First-principles data

crystal; symmetry; functional; result
monoclinic ordered BeTe0.8S0.2; P21; r2SCAN+rVV10; "unit-cell volume 411.6 Å³; number of atoms in the cell 20; volume per atom 20.58 Å³"
Heusler Ru2HfSn; -; rev-vdW-DF2; unit-cell volume (16 atoms) 263.0 Å³
orthorhombic Sn4Os3O14; Pnnm; r2SCAN; "unit-cell volume 483.4 Å³; number of formula units Z 2"
monoclinic Cu2TiO5; C2/c; r2SCAN; "unit-cell volume 320.0 Å³; number of formula units Z 4; volume per atom 10.00 Å³"
hexagonal SrIn2As2; P63/mmc; r2SCAN+rVV10; "unit-cell volume 280.9 Å³; number of atoms in the cell 10; volume per atom 28.09 Å³"
CaRh2O4; Pnma; r2SCAN; "unit-cell volume 303.2 Å³; number of atoms in the cell 28; volume per atom 10.83 Å³"
trigonal AuAg2In; P-3m1; PBEsol+D3(BJ); unit-cell volume (4 atoms) 69.78 Å³
monoclinic RbNaAl2Se4; C2; r2SCAN+rVV10; unit-cell volume (16 atoms) 466.7 Å³
monoclinic Ba2Zn4Si3GeO14; Pm; r2SCAN; unit-cell volume (24 atoms) 343.9 Å³
beta-gallium oxyhydroxide; -; r2SCAN; unit-cell volume (8 atoms) 63.04 Å³
rhombohedral GaB4N3P2; R3m; PBEsol; "unit-cell volume (hexagonal axes, 30 atoms) 278.8 Å³; volume per atom 9.293 Å³"
rhombohedral K2YScSe4; R-3m; r2SCAN+rVV10; "unit-cell volume (hexagonal axes) 651.1 Å³; number of atoms in the cell 24; volume per atom 27.13 Å³"
cubic perovskite lanthanum scandate; Pm-3m; MACE-MPA-0 (machine-learned potential); unit-cell volume (5 atoms) 67.55 Å³
orthorhombic Sr2ThO4; Pbam; PBEsol; "unit-cell volume 233.1 Å³; number of formula units Z 2"
monoclinic SbBO3; P21/m; PBE; "unit-cell volume 147.2 Å³; number of atoms in the cell 10"
tetragonal Ir2ZnAl; I4/mmm; r2SCAN+SOC; unit-cell volume (8 atoms) 107.5 Å³
tetragonal Zr8Pt; I4/mmm; PBEsol; "unit-cell volume (Z = 2) 375.7 Å³; volume per atom 20.87 Å³"
hexagonal strontium hydroxychloride; P63mc; r2SCAN+rVV10; "unit-cell volume 144.0 Å³; number of formula units Z 2"
orthorhombic BaCoSi2O6; Cmme; r2SCAN+U; unit-cell volume (Z = 8) 1143 Å³
cubic Ba2NiMoSe6; Fm-3m; PBEsol; "unit-cell volume 956.1 Å³; number of formula units Z 4"
Hf2ZrNi3PdAs4; Cm; HSE06; "unit-cell volume 391.8 Å³; number of formula units Z 2; volume per atom 17.81 Å³"
gamma-nitrogen; -; PET-MAD-S 1.6+D3(BJ) (machine-learned potential); unit-cell volume (4 atoms) 86.36 Å³
tetragonal PdHgPb4; I422; PBE; unit-cell volume (Z = 2) 325.0 Å³
GaSH; P-6m2; WC; "unit-cell volume 35.69 Å³; number of atoms in the cell 3; volume per atom 11.90 Å³"